DFT results

compound, space group, functional, remark, result
Nb3AlO6, "P6_322, #182", r2SCAN, -, unit cell volume (Z = 2) 219.2 Å³
Pd48BP15, "Cm, #8", PBEsol, -, unit cell volume 1811 Å³; number of atoms in the cell 128
TaS4, "P4/mcc, #124", SevenNet-l3i5 (machine-learned potential), -, unit cell volume 192.7 Å³; number of formula units Z 2
ZnRh2Nb, "Fm-3m, #225", rMS-RPBEl, -, unit cell volume (Z = 4) 234.3 Å³
anatase TiO2, I41/amd, PBE, -, unit cell volume (Z = 4) 140.7 Å³
Ag3Te, "Pm-3m, #221", r2SCAN, -, unit cell volume (4 atoms) 80.47 Å³
Ca2Tl4O3, "P-3m1, #164", r2SCAN, -, unit cell volume 189.4 Å³; number of atoms in the cell 9; volume per atom 21.04 Å³
LaTe3, "Cmcm, #63", HSE06+D3, -, unit cell volume 479.5 Å³; number of formula units Z 4; volume per atom 29.97 Å³
Ca3PBr3, "Pm-3m, #221", r2SCAN+D3(BJ), -, unit cell volume 197.9 Å³; number of formula units Z 1
Zn3HgSe2Te2, "R3m, #160", HSEsol, -, unit cell volume (hexagonal axes) 637.0 Å³; number of formula units Z 3
BeY2B2O7, "P-42_1m, #113", HSE06, -, unit cell volume 230.6 Å³; number of atoms in the cell 24
WMoS3Se, P3m1, SevenNet-l3i5+D3(BJ) (machine-learned potential), -, unit cell volume 107.8 Å³; number of formula units Z 1; volume per atom 17.96 Å³
vacancy-ordered double perovskite SnRb2Cl6, -, LDA, -, unit cell volume 931.2 Å³; number of formula units Z 4
NbMo4Pt2Rh, P-4m2, SOGGA11, -, unit cell volume 125.9 Å³; number of formula units Z 1; volume per atom 15.74 Å³
Ga5P2As3, R3m, rev-vdW-DF2, -, unit cell volume (hexagonal axes) 676.0 Å³; number of atoms in the cell 30
ScYO3, "R3c, #161", LAK, -, unit cell volume (hexagonal axes) 397.0 Å³; number of formula units Z 6; volume per atom 13.23 Å³
BiNi2Y5, "I4/mcm, #140", r2SCAN, -, unit cell volume (Z = 4) 801.0 Å³
2H-BaMnO3, P63/mmc, PBEsol, not the ground state, unit cell volume (10 atoms) 134.2 Å³
ScLuO3, "R3c, #161", PBE, -, unit cell volume (hexagonal axes) 384.3 Å³; number of atoms in the cell 30
ZrW9, "P-6m2, #187", AM05, -, unit cell volume (Z = 1) 165.2 Å³; volume per atom 16.52 Å³
Pd2Pt3Fe2, "C2/m, #12", MACE-MPA-0 (machine-learned potential), -, unit cell volume 206.3 Å³; number of atoms in the cell 14
Hf3TiN2, Amm2, r2SCAN, -, unit cell volume 175.2 Å³; number of atoms in the cell 12
Y6CSe5, "C2/m, #12", PBEsol, -, unit cell volume (Z = 2) 527.8 Å³; volume per atom 21.99 Å³
ordered In0.75Ga0.25Se, "P3m1, #156", MACE-MPA-0+D3(BJ) (machine-learned potential), -, unit cell volume 230.6 Å³; number of atoms in the cell 8
TaSnTiS6, "P3m1, #156", r2SCAN+D3(BJ), -, unit cell volume (9 atoms) 184.3 Å³
TaGa, "P6_3/mmc, #194", r2SCAN, -, unit cell volume (4 atoms) 87.43 Å³
ordered CsI1.5Br0.5, "Cm, #8", PBEsol, -, unit cell volume (12 atoms) 625.5 Å³
SiGe2, "Pnnm, #58", PBE, -, unit cell volume (6 atoms) 112.1 Å³
Y6Sb3Te2Se, "C2/m, #12", MACE-MPA-0 (machine-learned potential), -, unit cell volume 690.2 Å³; number of atoms in the cell 24
Fe4Ba5CO13, "Pm, #6", PBE+U, -, unit cell volume (Z = 1) 336.9 Å³; volume per atom 14.65 Å³
TeO3, "R-3c, #167", r2SCAN, -, "unit cell volume (hexagonal axes, 24 atoms) 275.6 Å³"
Zr2HO3, "Pn-3m, #224", MACE-MPA-0 (machine-learned potential), -, unit cell volume (Z = 2) 132.5 Å³